DFT results

We ran r2SCAN meta-GGA on LaIrZn$_{11}$ (C2/m) and found that its rigidity modulus is 48.2 GPa, its Young's modulus E is 124 GPa, its Poisson's ratio σ is 0.29, its crystallographic density D$_x$ is 8.51 g/cm³, its bulk modulus B is 99.2 GPa and its universal anisotropic index is 0.51.

We ran r2SCAN+U+rVV10 on Mg$_3$Co$_9$Si$_{16}$O$_{39}$(CN)F$_9$ (P1) and found that its rigidity modulus is 32 GPa and its Young's modulus E is 83 GPa.